r²SCAN predicts that Ca2Ag2In3 (C2/m, no. 12) has a C11 of 77.5 GPa, a C12 of 33.6 GPa, a C13 of 34.0 GPa, a C22 of 90.5 GPa, a C23 of 46.5 GPa and a C33 of 83.6 GPa. r²SCAN+rVV10 gives Mn2HfTe4 (C2/m, no. 12) a C44 of 18.9 GPa, a C55 of 25.3 GPa, a C66 of 30.7 GPa, a C15 of 4.9 GPa, a C25 of -0.3 GPa and a C35 of 6.5 GPa.